DFT results

BiMg30O32 (space group P4/mmm)
functional: r²SCAN
calculated VBM–CBM gap: 0.57 eV